Computed values

LaAc3Fe4O12 [Im-3m] / HSE06 / volume of the unit cell (40 atoms): 493.2 Å³ / volume per atom: 12.33 Å³
Mn15Co4Ga [P4/mmm] / r2SCAN / volume of the unit cell (Z = 1): 265.4 Å³ / volume per atom: 13.27 Å³
CoCu3 [Pmmm] / EAM (force field) / volume of the unit cell (4 atoms): 46.61 Å³
CsHgBr3 [P3121] / r²SCAN+rVV10 / volume of the unit cell (15 atoms): 539.1 Å³
HfRhCuAl [F-43m] / LDA / volume of the unit cell (16 atoms): 234.0 Å³
CsIO3 [R3m] / r²SCAN0 / volume of the unit cell (hexagonal axes): 304.2 Å³ / number of formula units Z: 3
Nb2WMo2 [R-3m] / PBEsol / volume of the unit cell (hexagonal axes, 15 atoms): 242.8 Å³
TiWO5 [Pmn21] / RPBE / volume of the unit cell: 195.6 Å³ / number of atoms in the cell: 14
Ca2VO3 [P-3m1] / r²SCAN+rVV10 / volume of the unit cell: 72.30 Å³ / number of atoms in the cell: 6
Zn2HfTiO6 [R3] / HSE06 / volume of the unit cell (hexagonal axes, 30 atoms): 325.7 Å³ / volume per atom: 10.86 Å³
Li5AgBi2 [I-42d] / PBE / volume of the unit cell (Z = 4): 620.8 Å³ / volume per atom: 19.40 Å³
CsCl-type BaS / r2SCAN / volume of the unit cell (Z = 1): 56.38 Å³ / volume per atom: 28.19 Å³